Calculated properties

HSE12s gives AlAu₂ (space group Fm-3m) a volume of the unit cell (12 atoms) of 220.1 Å³.

MACE-MPA-0 (machine-learned potential) predicts that Nb3In (space group P4/mmm) has a unit cell volume of 76.46 Å³, a number of formula units Z of 1 and a volume per atom of 19.12 Å³.